Task: estimate the r2SCAN meta-GGA result for Hg2Mg4SeTe5 (space group P3m1) (-0.8% uniaxial strain along [11-20]).
Answer: mean strain normal to the load axis 0.272 %

Q: What does HSE06 hybrid DFT give for Sr₃CaBr₈ (space group No. 139) (-1.5% axial strain in the [001] direction)?
A: The mean strain normal to the load axis is 0.265 %.

Task: estimate the r2SCAN meta-GGA result for ZrTi₂AgN (space group No. 123) (+1% axial strain in the [110] direction).
Answer: mean strain normal to the load axis -0.259 %

Q: What does DFT (PBEsol) give for FePd₅Sb (space group No. 123) (-0.75% axial strain in the [110] direction)?
A: The mean strain normal to the load axis is 0.242 %.

Q: What does r2SCAN meta-GGA give for Y₂Pt₃PdAl₂ (space group No. 156) (-1.5% axial strain in the [0001] direction)?
A: The mean strain normal to the load axis is 0.438 %.

Q: What does r2SCAN meta-GGA give for RhPt₂Sn (space group No. 123) (+1.2% axial strain in the [110] direction)?
A: The mean strain normal to the load axis is -0.359 %.

Task: estimate the DFT (PBEsol) result for Ga5Al2SbAs6 (space group R3m) (+2% uniaxial strain along [11-20]).
Answer: mean strain normal to the load axis -0.494 %

Q: What does r2SCAN meta-GGA give for BaB₂GeO₆ (space group No. 148) (-0.75% axial strain in the [0001] direction)?
A: The mean strain normal to the load axis is 0.178 %.